DFT results

Crystal & Space group & Case & Theory & Remark & Result \\
\hline
F7K2Ni2Rb & I4/mmm & - & r²SCAN+U & - & theoretical smallest valence-to-conduction band separation at the same k-point 5.20 eV \\
C$_2$H$_{14}$N$_6$O$_6$P$_2$Zn & Fdd2 & - & r²SCAN+rVV10 & - & V$_{zz}$(P) -2.02 ×10²¹ V/m²; electric field gradient asymmetry η at the phosphorus nucleus 0.77 \\
Cs-Tl-Sn compound Cs$_3$Tl$_2$Sn$_4$ & Immm & - & r2SCAN & - & theoretical electronic band gap 1.10 eV \\
TaCrGe & P-62m & - & HSE06 & - & theoretical electronic band gap 0.00 eV \\
Sc$_3$ReN$_4$ (scandium rhenium nitride) & Pm-3m & - & PBEsol & - & average volume per atom 10.5 A^3/atom \\
InTaO$_4$ (indium tantalum oxide) & I4$_1$md & V$_{\mathrm{O}}$ (q = 0) (next to 1 In and 2 Ta), supercell size: 24 atoms & RS-DDH & - & theoretical largest energy gap near the Fermi level 2.700 eV; theoretical gap between the highest occupied and lowest unoccupied levels 2.700 eV \\
Ba2PbSi2O6(SO4) & Pnma & - & r2SCAN & - & electron band mass 1.20 m0 \\
Cs$_2$Na$_2$B$_{10}$O$_{17}$ & C2/c & - & r2SCAN & - & distance between the nearest boron and oxygen atoms 1.35 Å; distance between the nearest sodium and oxygen atoms 2.31 Å; distance between the nearest cesium and oxygen atoms 2.97 Å \\
scheelite-type KTcO4 & I41/a & O vacancy & r²SCAN with HSE06 band edges & further charges may be stable & 0–0 transition energy for hole capture starting from charge state 0 2.95 eV; relaxation energy for hole capture in charge state 0 1.12 eV; average vibrational quantum for hole capture by a center of charge 0 31 meV; classical barrier height E$_b$ for nonradiative h⁺ capture at q = 0 0.75 eV; emission maximum assuming radiative hole capture by a center of charge 0 1.83 eV; emission linewidth at room temperature for hole capture by the 0 charge state 0.60 eV \\
6H-perovskite Ru2CeBa3O9 & - & - & r2SCAN & - & m* of holes parallel to the (001) plane 4.2 m0 \\
HgGeTe & C2/m & pressure: 1.5 GPa & PBEsol & doubtful & unit cell dimension a 18.88 Å; unit-cell parameter b 3.970 Å; lattice parameter c 4.357 Å; shortest Hg–neighbor distance in the first coordination shell 2.865 Å; d$_{max}$ from Hg to its first coordination shell 3.329 Å; relative volume variation -5.021 % \\
CaMg3Sn2 & C2/m & - & r2SCAN & - & N_3d(E$_F$) of Ca in states/(eV·Ca atom) 0.23; N_5s(E$_F$) of Sn in states/(eV·Sn atom) 0.040; N_5p(E$_F$) of Sn in states/(eV·Sn atom) 0.36 \\
grossite (CaAl$_4$O$_7$) & - & electrons in the conduction band & r²SCAN+SOC & - & Seebeck coefficient S at T = 600 K and doping concentration 1e+18 cm⁻³ -483 μV/K; Seebeck coefficient S at T = 600 K and doping concentration 1e+19 cm⁻³ -288 μV/K; Seebeck coefficient S at T = 600 K and doping concentration 1e+20 cm⁻³ -116 μV/K \\
La-Co-In compound La$_5$CoIn$_2$ & Pbam & - & r2SCAN & - & compression modulus 40 GPa \\
C15H10Cl2N4O2 & P-1 & - & r²SCAN+rVV10 & - & hole effective mass at 4° from the a axis 3.9 m0; hole effective mass at 5° from the normal to the ac plane 34 m0 \\
V-Ni-Ru compound V$_2$Ni$_6$Ru & C2/m & - & r²SCAN+SOC & - & net spin magnetization 0.20 T \\
Y-Cu-Al compound YCu$_2$Al & P6$_3$/mmc & - & r2SCAN & - & G-modulus 42.7 GPa; Young modulus 110 GPa; Poisson ratio 0.29; density 5.83 g/cm^3; modulus of hydrostatic compression 82.8 GPa; universal anisotropic index 0.82 \\
orthorhombic As$_2$O$_5$ & - & N$_{\mathrm{O}}$, position 4a, x/a = 0.21, y/b = 0.22, z/c = 0.25 & r²SCAN with HSE06 band edges & - & (+1/0) defect level above the top of the valence band 0.22 eV; (+1/0) defect level below the bottom of the conduction band 3.54 eV; (0/−1) defect level above the top of the valence band 2.41 eV; (0/−1) defect level below the bottom of the conduction band 1.36 eV \\
Mn$_2$TaSe$_6$ (manganese tantalum selenide) & C2/m & - & r²SCAN+rVV10 & - & net magnetization 0.76 μB/atom \\
SrCaGa$_2$Si$_2$ (strontium calcium gallium silicide) & P6$_3$/mmc & - & r2SCAN & - & heat of formation -0.54 eV per atom \\
HoCuAs2 & P4/nmm & - & r2SCAN & - & absorption cross section per unit volume of a small sphere in water from 400 to 700 nm 16 μm²/μm³; absorption cross section per unit volume of a small sphere in water from 700 to 1350 nm 6.0 μm²/μm³ \\
BaCa2O3 & P-3m1 & - & r2SCAN & - & wavenumber of the most intense infrared band 211 cm-1; intensity of the strongest infrared line 2586 km/mol; total infrared intensity 4383 km/mol; maximum polar LO phonon wavenumber 515 cm-1 \\
Mo-Fe compound Mo$_4$Fe$_3$ & P6/mmm & - & r2SCAN & metallic, and in good metals electrons carry most of the heat & bulk-to-shear modulus ratio 2.62; longitudinal acoustic velocity 5.88 km s⁻¹; transverse acoustic velocity 2.96 km s⁻¹; v$_m$ 3.31 km s⁻¹; Debye temperature T$_D$ 412 K; minimum lattice thermal conductivity 1.1 W/mK \\
Ti$_3$PtC (titanium platinum carbide) & Imma & - & r2SCAN & - & Fermi-level density of states g(E$_F$) in the presence of SOC 0.34 per eV per atom; SOC-corrected cohesive energy 6.28 eV per atom \\
GaS$_2$ (gallium sulfide) & P-1 & electrons in the conduction band & HSE06+SOC & - & Seebeck coefficient S at T = 600 K and doping concentration 1e+18 cm⁻³ -585 μV/K; Seebeck coefficient S at T = 600 K and doping concentration 1e+19 cm⁻³ -390 μV/K; Seebeck coefficient S at T = 600 K and doping concentration 1e+20 cm⁻³ -216 μV/K; Seebeck coefficient S at T = 600 K and doping concentration 1e+21 cm⁻³ -72 μV/K \\
Pt$_5$Al$_2$Ge (platinum aluminum germanide) & Pbam & - & r2SCAN & - & energy width ΔE of the hyperbolic window 0.00 eV; avg. Im ε$_{inter}$ for λ from 800 to 2500 nm 34 \\
cubic FeNi$_3$ (100) on a monoclinic InTaO$_4$ (010) substrate & - & - & r²SCAN+rVV10 with HSE06 band edges & this method failed a lab check: a barrier's change between two metals on one substrate & n-type Schottky barrier height 1.40 eV; p-type Schottky barrier height 3.96 eV \\
Zr-Pd-Pt-Al compound ZrPdPtAl & F-43m & - & r2SCAN & - & ω$_p$ 4.78 eV; square root of the mean-square Fermi velocity 5.05 ×10⁵ m/s; ρλ 11.3 ×10⁻¹⁶ Ω m² \\
Bi$_2$Ti$_4$O$_{11}$ (bismuth titanium oxide) & C2/c & V$_{\mathrm{Ti}}$ (q = 0), 8f (0.05, 0.25, 0.64), under titanium-rich growth conditions & r2SCAN & - & formation energy 12.46 eV \\
Ti-Pt-In compound TiPtIn$_2$ & Cmcm & - & r2SCAN & - & C11 218 GPa; C12 54.7 GPa; C13 109 GPa; C22 100 GPa; C23 87.1 GPa; C33 139 GPa \\
Sb3Se2 & R-3m & -3.6% biaxial strain in the (0001) plane & PBEsol+SOC & - & average volume per atom 26.0 A^3/atom \\
BaCuP2 & Cmcm & - & r2SCAN & - & colour parameter L* 68; colour parameter a* 6; CIELAB b* 6; chroma in the CIE L*a*b* colour space 8 \\